Simulation summary

Formula & Space group & Functional & Remark & Conventional cell volume (hexagonal axes, 24 atoms) [Å³] \\
\hline
C$_{3}$Si$_{5}$ & R3m & non-SCC DFTB (tight binding) & doubtful: it relaxed to a cell whose proportions differ from the given one's by over 8% & 357.4 \\